First-principles data

Calculations on magnesium zinc oxide (Mg₃ZnO₄) [Cm] with DFT (r2SCAN) yield an rms deviation of oxygen atoms from their equilibrium positions along one axis at 0 K of 5.4 pm, an rms deviation of oxygen atoms from their equilibrium positions along one axis at 300 K of 7.8 pm, an rms deviation of magnesium atoms from their equilibrium positions along one axis at 0 K of 4.9 pm, an rms deviation of magnesium atoms from their equilibrium positions along one axis at 300 K of 7.7 pm, an rms deviation of zinc atoms from their equilibrium positions along one axis at 0 K of 4.2 pm and an rms deviation of zinc atoms from their equilibrium positions along one axis at 300 K of 8.1 pm.
With DFT (r2SCAN), we obtain for silver zinc aluminum sulfide (AgZn₂AlS₄) [I-42m] an rms deviation of silver atoms from their equilibrium positions along one axis at 0 K of 5.1 pm and an rms deviation of silver atoms from their equilibrium positions along one axis at 300 K of 14.5 pm.
With DFT (r2SCAN), we obtain for CuLa₃Se₇Si [P6₃] an rms deviation of silicon atoms from their equilibrium positions along one axis at 0 K of 4.8 pm, an rms deviation of silicon atoms from their equilibrium positions along one axis at 300 K of 8.8 pm, an rms deviation of copper atoms from their equilibrium positions along one axis at 0 K of 5.1 pm, an rms deviation of copper atoms from their equilibrium positions along one axis at 300 K of 11.8 pm, an rms deviation of selenium atoms from their equilibrium positions along one axis at 0 K of 4.3 pm and an rms deviation of selenium atoms from their equilibrium positions along one axis at 300 K of 9.3 pm.
With DFT (r2SCAN), we obtain for CuBeGaSe3 [Cm] an rms deviation of selenium atoms from their equilibrium positions along one axis at 0 K of 4.1 pm and an rms deviation of selenium atoms from their equilibrium positions along one axis at 300 K of 8.7 pm.
Calculations on high-pressure clinoenstatite (MgSiO3) [C2/c] with DFT (r2SCAN) yield an rms deviation of oxygen atoms from their equilibrium positions along one axis at 0 K of 5.2 pm, an rms deviation of oxygen atoms from their equilibrium positions along one axis at 300 K of 7.1 pm, an rms deviation of magnesium atoms from their equilibrium positions along one axis at 0 K of 5.0 pm, an rms deviation of magnesium atoms from their equilibrium positions along one axis at 300 K of 7.3 pm, an rms deviation of silicon atoms from their equilibrium positions along one axis at 0 K of 3.9 pm and an rms deviation of silicon atoms from their equilibrium positions along one axis at 300 K of 5.7 pm.